AgCoS<sub>2</sub> [C2/m, #12] by DFT-r2SCAN -> conventional cell volume (8 atoms) 137.3 Å³
Ti<sub>6</sub>PdPt [Pm-3, #200] by DFT-r2SCAN -> conventional cell volume (Z = 1) 127.4 Å³
CsCl-type SbIn [Pm-3m, #221] by DFT-r2SCAN -> conventional cell volume 53.90 Å³, number of formula units Z 1, volume per atom 26.95 Å³
InGa4N5 [R3m] by DFT-PBEsol -> conventional cell volume (hexagonal axes) 371.4 Å³, number of formula units Z 3
LaSb<sub>2</sub>O<sub>4</sub>I [P4/mmm, #123] by SevenNet-l3i5 (machine-learned potential) -> conventional cell volume (Z = 1) 152.7 Å³
C<sub>6</sub>H<sub>14</sub>N<sub>2</sub> [P2<sub>1</sub>/c, #14] by r2SCAN+rVV10 -> conventional cell volume 328.7 Å³, number of atoms in the cell 44
In2Si2O7 [C2/m] by MACE-MPA-0 (machine-learned potential) -> conventional cell volume (22 atoms) 273.7 Å³, volume per atom 12.44 Å³
GeSb<sub>2</sub>Te<sub>4</sub> [I-4m2, #119] by DFT-PBE -> conventional cell volume 453.5 Å³, number of atoms in the cell 14
La<sub>5</sub>Bi<sub>3</sub>I [P6<sub>3</sub>/mcm, #193] by DFT-PBE -> conventional cell volume 594.7 Å³, number of atoms in the cell 18, volume per atom 33.04 Å³
Sr<sub>3</sub>MoS<sub>6</sub> [C2/m, #12] by SevenNet-0 (machine-learned potential) (remark: doubtful: it relaxed to a cell whose proportions differ from the given one's by over 8%) -> conventional cell volume 510.0 Å³, number of atoms in the cell 20
Ca<sub>2</sub>InN [Cmcm, #63] by DFT-r2SCAN -> conventional cell volume (Z = 4) 351.2 Å³
MgZn3S2Te2 [R3m] by DFT-r2SCAN -> conventional cell volume (hexagonal axes) 598.2 Å³, number of formula units Z 3
Nb<sub>3</sub>Te [P4/nmm, #129] by DFT-r2SCAN -> conventional cell volume (8 atoms) 169.7 Å³, volume per atom 21.21 Å³
Ag<sub>6</sub>CdHg<sub>2</sub>Sn<sub>3</sub>S<sub>6</sub>Se<sub>6</sub> [P1, #1] by PET-OMAD-S (machine-learned potential) -> conventional cell volume 612.3 Å³, number of atoms in the cell 24
Hf<sub>2</sub>ZnAl<sub>3</sub> [R-3m, #166] by DFT-r2SCAN -> conventional cell volume (hexagonal axes) 301.9 Å³, number of formula units Z 3
AuZn [P2<sub>1</sub>3, #198] by HSE12 -> conventional cell volume 128.8 Å³, number of formula units Z 4